{"formula": "LaAlS3", "sg": "R-3c, rhombohedral", "xc": "rSCAN", "cell volume V (hexagonal axes) [Å³]": 611.3, "number of atoms in the cell": 30, "volume per atom [Å³]": 20.38}
{"formula": "CaTeF6", "sg": "P1", "xc": "r²SCAN+rVV10", "cell volume V (Z = 1) [Å³]": 113.8}
{"formula": "LaAuGa2", "sg": "Cmcm", "xc": "GGA-PBEsol", "cell volume (16 atoms) [Å³]": 324.9, "volume per atom [Å³]": 20.31}
{"formula": "Hg3Se2Te", "sg": "Cm, monoclinic", "xc": "PET-OMAD-S+D3(BJ) (machine-learned potential)", "unit cell volume (Z = 2) [Å³]": 356.0}